Simulation summary

## Ba2CdZnO2Te2 (P3m1, trigonal)
r2SCAN+rVV10 results
density of states effective mass for electrons: 0.23 m_e
effective density of states at the conduction band edge at 300 K: 2.7e+18 per cm³
spacing of the two lowest CBs: 0.32 eV
effective mass of a hole (m*_h): 0.79 m_e
DOS effective mass m*_DOS (holes): 1.8 m_e
effective density of states for holes at T = 300 K: 6.2e+19 per cm³